DFT results

TlAgBiF6 (space group Cmmm)
functional: derived from G0W0@HSE06
one-shot GW bandgap correction ΔEg on top of HSE06: 1.60 eV